First-principles data

Q: What does r²SCAN give for Ge3 Ru2 Sc3 (space group Cmcm)?
A: The interband part of Im ε(ω) at a photon energy of 3 eV is 16 and the interband part of Im ε(ω) at a photon energy of 5 eV is 9.0.

Q: What does r²SCAN give for Ag1 Cu2 S4 Si1 (space group I-42m)?
A: The interband part of Im ε(ω) at a photon energy of 3 eV is 0.27 and the interband part of Im ε(ω) at a photon energy of 5 eV is 8.7.

Q: What does r²SCAN give for Ca3 Ga3 Pt1 Sn2 (space group P-62m)?
A: The interband part of Im ε(ω) at a photon energy of 0.5 eV is 18, the interband part of Im ε(ω) at a photon energy of 0.75 eV is 17, the interband part of Im ε(ω) at a photon energy of 1 eV is 21, the interband part of Im ε(ω) at a photon energy of 1.25 eV is 34, the interband part of Im ε(ω) at a photon energy of 1.5 eV is 40 and the interband part of Im ε(ω) at a photon energy of 2 eV is 24.

Q: What does r²SCAN give for Co1 Rh2 (space group P-3m1)?
A: The interband part of Im ε(ω) at a photon energy of 3 eV is 17 and the interband part of Im ε(ω) at a photon energy of 5 eV is 4.6.

Q: What does r²SCAN give for Al6 Co5 Li1 (space group Cmmm)?
A: The interband part of Im ε(ω) at a photon energy of 3 eV is 7.5 and the interband part of Im ε(ω) at a photon energy of 5 eV is 10.

Q: What does r²SCAN give for NpCr2Si2C (space group P4/mmm)?
A: The interband part of Im ε(ω) at a photon energy of 0.5 eV is 48, the interband part of Im ε(ω) at a photon energy of 0.75 eV is 32, the interband part of Im ε(ω) at a photon energy of 1 eV is 25, the interband part of Im ε(ω) at a photon energy of 1.25 eV is 20, the interband part of Im ε(ω) at a photon energy of 1.5 eV is 18 and the interband part of Im ε(ω) at a photon energy of 2 eV is 18.

Q: What does r²SCAN give for In1 Mg8 (space group I4/mmm)?
A: The interband part of Im ε(ω) at a photon energy of 3 eV is 3.0 and the interband part of Im ε(ω) at a photon energy of 5 eV is 0.60.

Task: estimate the r²SCAN result for Y8C3OS4 (space group R-3m).
Answer: interband part of Im ε(ω) at a photon energy of 3 eV 4.3 and interband part of Im ε(ω) at a photon energy of 5 eV 5.5

Task: estimate the r²SCAN result for Co9 Fe1 Ta2 (space group P4/mmm).
Answer: interband part of Im ε(ω) at a photon energy of 0.5 eV 49, interband part of Im ε(ω) at a photon energy of 0.75 eV 48, interband part of Im ε(ω) at a photon energy of 1 eV 41, interband part of Im ε(ω) at a photon energy of 1.25 eV 47, interband part of Im ε(ω) at a photon energy of 1.5 eV 45 and interband part of Im ε(ω) at a photon energy of 2 eV 39

Q: What does r²SCAN give for CaY2Zn9 (space group R-3m)?
A: The interband part of Im ε(ω) at a photon energy of 3 eV is 15 and the interband part of Im ε(ω) at a photon energy of 5 eV is 6.7.

Task: estimate the r²SCAN result for SrIrGe3 (space group I4mm).
Answer: interband part of Im ε(ω) at a photon energy of 3 eV 15 and interband part of Im ε(ω) at a photon energy of 5 eV 9.0

Task: estimate the r²SCAN result for Mg2 Sn3 (space group Imma).
Answer: interband part of Im ε(ω) at a photon energy of 0.5 eV 119, interband part of Im ε(ω) at a photon energy of 0.75 eV 69, interband part of Im ε(ω) at a photon energy of 1 eV 37, interband part of Im ε(ω) at a photon energy of 1.25 eV 18, interband part of Im ε(ω) at a photon energy of 1.5 eV 11 and interband part of Im ε(ω) at a photon energy of 2 eV 5.0